Computed values

When Mg3Al2N4 (C2/c) is calculated with PBEsol, the unit cell volume is 388.8 Å³, the number of atoms in the cell is 36 and the volume per atom is 10.80 Å³. When Sr5AgAu2 (I4/mcm, No. 140) is calculated with r2SCAN, the unit cell volume (Z = 4) is 1100 Å³ and the volume per atom is 34.38 Å³. When Y2Fe3GeSi (Pmma, No. 51) is calculated with PBE, the unit cell volume (Z = 2) is 245.0 Å³ and the volume per atom is 17.50 Å³. We ran r²SCAN+U on CrSnO4 (C2/m, No. 12) and found that its unit cell volume is 130.2 Å³, its number of atoms in the cell is 12 and its volume per atom is 10.85 Å³. When SnTi2SiO8 (Cmm2, No. 35) is calculated with r²SCAN+rVV10, the unit cell volume is 241.4 Å³ and the number of formula units Z is 2. When Pt3Zn2 (P4/mmm, No. 123) is calculated with MACE-MPA-0 (machine-learned potential), the unit cell volume is 147.5 Å³ and the number of atoms in the cell is 10. When ZrNiGe2 (P4/nmm, No. 129) is calculated with HSE06, the unit cell volume (8 atoms) is 128.5 Å³ and the volume per atom is 16.07 Å³. When MgYSn2 (P4/mmm) is calculated with HSE06, the unit cell volume is 98.24 Å³, the number of formula units Z is 1 and the volume per atom is 24.56 Å³. We ran PBE on ZrGeO4 (Cmmm) and found that its unit cell volume is 137.7 Å³ and its number of atoms in the cell is 12. When CdPb2As2 (R-3m, No. 166) is calculated with r²SCAN+rVV10, the unit cell volume (hexagonal axes) is 395.8 Å³, the number of formula units Z is 3 and the volume per atom is 26.38 Å³. When Ag2ZnSiTe4 (I-42m, No. 121) is calculated with revTPSS, the unit cell volume (16 atoms) is 474.4 Å³. When CSi3 (P-4m2, No. 115) is calculated with PBEsol, the unit cell volume (Z = 1) is 58.29 Å³.